tetragonal AgCu2AsTe4 [I-42m, #121] by r2SCAN+rVV10 -> 1D u_rms(Ag) at 0 K 0.051 angstrom, 1D u_rms(Cu) at 0 K 0.053 angstrom, 1D u_rms(As) at 0 K 0.044 angstrom, 1D u_rms(Te) at 0 K 0.042 angstrom
hexagonal Ho6RhBi2 [P-62m, #189] by r2SCAN+rVV10 -> 1D u_rms(Ho) at 0 K 0.037 angstrom, 1D u_rms(Rh) at 0 K 0.050 angstrom, 1D u_rms(Bi) at 0 K 0.033 angstrom